Simulation summary

Calculations on Cu2ZnGeSe4 [I-4] with r2SCAN yield a unit cell volume (16 atoms) of 348.4 Å³.

Calculations on ZnTh2HfP2N8 [C2] with PBEsol yield a unit cell volume of 340.5 Å³ and a number of atoms in the cell of 28.

Calculations on Mo with vdW-DF3-opt2 yield a unit cell volume (2 atoms) of 31.12 Å³ and a volume per atom of 15.56 Å³.

Calculations on Y3Ni7As4 [C2/m] with r2SCAN yield a unit cell volume of 422.2 Å³ and a number of atoms in the cell of 28.

With GFN1-xTB (tight binding), we obtain for W2MoS3Se3 [Cm] a unit cell volume of 323.6 Å³ and a number of atoms in the cell of 18.

With PET-OMat-S (machine-learned potential), we obtain for In3Ga3P2As4 [Cm] a unit cell volume (Z = 2) of 616.1 Å³.

Calculations on Pb4Cd2Se5Te [P-3m1] with HSE06 yield a unit cell volume of 335.7 Å³ and a number of formula units Z of 1.

Calculations on Hf3TiRu2 [Amm2] with r2SCAN yield a unit cell volume of 211.5 Å³, a number of formula units Z of 2 and a volume per atom of 17.62 Å³.

With PBE, we obtain for FeCoNi2B2 [Fmm2] a unit cell volume (Z = 4) of 213.4 Å³ and a volume per atom of 8.892 Å³.

With r2SCAN, we obtain for NaMg(SO4)2 [P-3m1] a unit cell volume of 152.4 Å³ and a number of formula units Z of 1.

With PBEsol, we obtain for trigonal Ti2C [R-3m] a unit cell volume (hexagonal axes, 9 atoms) of 115.6 Å³ and a volume per atom of 12.84 Å³.

With PBE, we obtain for YCdIn2 [P4/mmm] a unit cell volume (4 atoms) of 98.04 Å³.

Calculations on half-Heusler LiZnP with LDA yield a unit cell volume (12 atoms) of 176.6 Å³ and a volume per atom of 14.71 Å³.

With r2SCAN, we obtain for Cr3Si-type Nb3Sb a unit cell volume (Z = 2) of 147.0 Å³ and a volume per atom of 18.38 Å³.

Calculations on RuMnPtNi [Pmmm] with vdW-DF-cx yield a unit cell volume (4 atoms) of 50.95 Å³ and a volume per atom of 12.74 Å³.

Calculations on Pb2Zn3Se4Te [R3m] with r2SCAN yield a unit cell volume (hexagonal axes) of 870.2 Å³ and a number of formula units Z of 3.